Simulation summary

| formula | space group | system | functional | remark | result |
|---|---|---|---|---|---|
| Al2 La4 O9 | P2₁/c, No. 14 | - | r2SCAN | - | O rms displacement from equilibrium along a, ⟨u_a²⟩^(1/2), at 298 K 0.091 Å; rms vibrational amplitude of O in the b direction at 298 K 0.089 Å; rms vibrational amplitude of oxygen in the c direction at 298 K 0.097 Å |
| C7H3NO4Pb | P21/c | (011) surface, ending in H (out of C2O2H3) over H (out of ONH), C, half a plane of C, PbO, ON (out of ONH), Pb, C2O2H2 (out of C2O2H3) and OH | r2SCAN+rVV10 | - | filled surface-state position with respect to the VB maximum 0.29 eV; average surface stress (fxx + fyy)/2 (positive in tension) 0.1 N/m |
| ordered Mg₀.₂₅Cd₀.₇₅O | P4̄3m, No. 215 | (100) face, top layer half a plane of Cd, then 2 O, from the bulk band edges | HSE06 | - | surface ionisation energy 5.9 eV |
| H5 La1 Pt1 | C2/c, No. 15 | - | r2SCAN | - | volume 11 Å3/atom |
| ReCO₄N₃H₆ | P1̄, No. 2 | - | r2SCAN+rVV10 | - | second-order elastic constant C11 26.7 GPa; second-order elastic constant C12 15.3 GPa; second-order elastic constant C13 17.1 GPa; second-order elastic constant C22 29.6 GPa; second-order elastic constant C23 12.3 GPa; second-order elastic constant C33 58.9 GPa |
| orpiment (As2S3) | P21/c | As on S's site, site 4e at 0.06 0.71 0.12 | r2SCAN+rVV10 with HSE06 band edges | further charges may be stable | number of unpaired electrons in the +3 charge state 0.00; number of unpaired electrons in the +1 charge state 0.00; number of unpaired electrons in the 0 charge state 1; number of unpaired electrons in the -1 charge state 0.00 |
| Sb2 Se5 Sn1 | P1, No. 1 | under biaxial strain of -2.4% in the (001) plane | SevenNet-l3i5+D3(BJ) (machine-learned potential) | - | wavenumber of the lowest-lying optical phonon at the Brillouin zone centre (negative if imaginary) 25.70 1/cm |
| BaNb₄O₆(001) (P4/mmm) on AlInP₂(100) (P4̄m2) [zincblende (110)] | - | - | r2SCAN+rVV10 | - | shortest distance across the interface 2.72 Å; interface dipole -1.67 eV |
| In1 Zn1 Zr1 | Amm2, No. 38 | - | r2SCAN | - | intensity reflection coefficient at 450 nm 47 %; intensity reflection coefficient at 550 nm 47 %; intensity reflection coefficient at 633 nm 46 %; intensity reflection coefficient at 650 nm 47 % |
| Nb4ZnC2As | P-6m2 | - | r2SCAN | - | average atomic basin volume of niobium from Bader analysis 13.3 Å³; average atomic basin volume of zinc from Bader analysis 19.5 Å³; average atomic basin volume of carbon from Bader analysis 11.7 Å³; average atomic basin volume of arsenic from Bader analysis 19.4 Å³ |
| ZnO/MgZnO (Mg content 37.5%) heterojunction, strained to Al₀.₅₆₂₅Ga₀.₄₃₇₅N (101̄0) | - | - | HSE06 + spin-orbit coupling | - | barrier height for electrons going from the first layer to the second layer 0.461 eV; calculated Eg(first layer) 2.49 eV; calculated Eg(second layer) 3.35 eV |
| B1 Cr1 Mo1 | Pmma, No. 51 | - | r2SCAN | - | magnetization M 0.2 Bohr magnetons per atom |